Nb5Ge3 in I4/mcm / PBE0 / net moment 0.00 μB/formula unit